{"compound": "Pd5CdAs", "space_group": "P4/mmm", "method": "DFT-r2SCAN", "ε_1 at 633 nm": -5.0, "imaginary dielectric function ε_2(633 nm)": 22}
{"compound": "Mg₃Pd₂Pt", "space_group": "P-3m1", "method": "DFT-r2SCAN", "ε_1 at 633 nm": -11, "imaginary dielectric function ε_2(633 nm)": 11}
{"compound": "CaIrGe2", "space_group": "Cmcm", "method": "DFT-r2SCAN", "ε_1 at 633 nm": 1.7, "imaginary dielectric function ε_2(633 nm)": 13}
{"compound": "F₄KSr", "space_group": "I4₁/amd", "method": "DFT-r2SCAN", "ε_1 at 633 nm": 0.63, "imaginary dielectric function ε_2(633 nm)": 0.19}
{"compound": "CoSc₄Zr", "space_group": "P4/mmm", "method": "DFT-r2SCAN", "ε_1 at 633 nm": -1.2, "imaginary dielectric function ε_2(633 nm)": 15}
{"compound": "Ni₆Zn₅Zr", "space_group": "P2/m", "method": "DFT-r2SCAN", "ε_1 at 633 nm": -1.2, "imaginary dielectric function ε_2(633 nm)": 22}
{"compound": "Ag₃Pd", "space_group": "I4/mmm", "method": "DFT-r2SCAN", "ε_1 at 633 nm": -7.8, "imaginary dielectric function ε_2(633 nm)": 10}
{"compound": "DyGaPd", "space_group": "Pnma", "method": "DFT-r2SCAN", "ε_1 at 633 nm": -6.3, "imaginary dielectric function ε_2(633 nm)": 13}
{"compound": "CaGaMgPt₂", "space_group": "I-4m2", "method": "DFT-r2SCAN", "ε_1 at 633 nm": -5.1, "imaginary dielectric function ε_2(633 nm)": 12}
{"compound": "Bi₂CuZr₆", "space_group": "P-62m", "method": "DFT-r2SCAN", "ε_1 at 633 nm": 6.8, "imaginary dielectric function ε_2(633 nm)": 21}
{"compound": "La3YCu2", "space_group": "Pmc21", "method": "DFT-r2SCAN", "ε_1 at 633 nm": -7.5, "imaginary dielectric function ε_2(633 nm)": 23}
{"compound": "Ca₃NTe", "space_group": "Pm-3m", "method": "DFT-r2SCAN", "ε_1 at 633 nm": 1.1, "imaginary dielectric function ε_2(633 nm)": 1.6}
{"compound": "MoTi", "space_group": "Pmmn", "method": "DFT-r2SCAN", "ε_1 at 633 nm": -2.5, "imaginary dielectric function ε_2(633 nm)": 27}
{"compound": "Al₉HfSc₂", "space_group": "P4/mmm", "method": "DFT-r2SCAN", "ε_1 at 633 nm": 8.7, "imaginary dielectric function ε_2(633 nm)": 26}
{"compound": "Hf₂MgRh₂", "space_group": "P4/mbm", "method": "DFT-r2SCAN", "ε_1 at 633 nm": 3.7, "imaginary dielectric function ε_2(633 nm)": 13}
{"compound": "CuPd₆Sb", "space_group": "C2/m", "method": "DFT-r2SCAN", "ε_1 at 633 nm": -9.3, "imaginary dielectric function ε_2(633 nm)": 20}
{"compound": "P₅Rh₆Sr₂", "space_group": "I4/mmm", "method": "DFT-r2SCAN", "ε_1 at 633 nm": 0.82, "imaginary dielectric function ε_2(633 nm)": 14}
{"compound": "P₃Si₂Zn", "space_group": "Imm2", "method": "DFT-r2SCAN", "ε_1 at 633 nm": 8.2, "imaginary dielectric function ε_2(633 nm)": 2.5}
{"compound": "Ge₆NbTa₂", "space_group": "C222", "method": "DFT-r2SCAN", "ε_1 at 633 nm": 24, "imaginary dielectric function ε_2(633 nm)": 31}
{"compound": "Pd₃Pt₄Zr₂", "space_group": "C2/m", "method": "DFT-r2SCAN", "ε_1 at 633 nm": 2.9, "imaginary dielectric function ε_2(633 nm)": 27}
{"compound": "Hf3CuN", "space_group": "Cmcm", "method": "DFT-r2SCAN", "ε_1 at 633 nm": 1.3, "imaginary dielectric function ε_2(633 nm)": 20}
{"compound": "Fe₃O₁₂Sr₄Zn", "space_group": "Im-3m", "method": "r2SCAN+U", "ε_1 at 633 nm": 2.8, "imaginary dielectric function ε_2(633 nm)": 5.3}
{"compound": "Na2SnBr5", "space_group": "Cmcm", "method": "r2SCAN+rVV10", "ε_1 at 633 nm": 3.8, "imaginary dielectric function ε_2(633 nm)": 1.1}
{"compound": "HfMgPd₆", "space_group": "P4/mmm", "method": "DFT-r2SCAN", "ε_1 at 633 nm": 19, "imaginary dielectric function ε_2(633 nm)": 24}